## Mg2AuGa3 (space group Pmm2)
DFT-HSE06 results
cell volume V: 111.4 Å³
number of atoms in the cell: 6
volume per atom: 18.56 Å³

## triclinic V2Ba3P4O18 (space group No. 2)
PBE+U results
unit-cell volume (27 atoms): 397.7 Å³

## orthorhombic HgCd4Te5 (space group No. 44)
DFT-r2SCAN results
cell volume: 706.0 Å³
number of formula units Z: 2
volume per atom: 35.30 Å³

## monoclinic PdNiSi2 (space group No. 11)
DFT-r2SCAN results
volume of the conventional unit cell (8 atoms): 107.1 Å³